DFT (PBEsol) predicts that AgCuBr₆ (P312) has a conventional cell volume of 193.0 Å³ and a number of atoms in the cell of 8.

DFT (r2SCAN) gives Ag₂CuIn (P4/mmm) a unit cell volume of 67.63 Å³ and a number of atoms in the cell of 4.

DFT (PBE) predicts that gamma-nickel has a unit-cell volume (4 atoms) of 44.20 Å³.

DFT (r2SCAN) predicts that BaW3N6 (P-62m) has a volume of the conventional unit cell of 149.2 Å³ and a number of formula units Z of 1.

DFT (r2SCAN) predicts that VSn₂TaO₈ (Immm) has a conventional cell volume (Z = 4) of 557.0 Å³.

r2SCAN+rVV10 gives BiAuO(SO₄) (P2₁/c) a conventional cell volume (32 atoms) of 466.9 Å³.

DFT (PBEsol) gives beta-CuPd a cell volume V (Z = 1) of 25.96 Å³.

PET-MAD-S 1.6 (machine-learned potential) gives Cd₂HgZn₂S₅ (R3m) a unit cell volume (hexagonal axes, 30 atoms) of 693.2 Å³.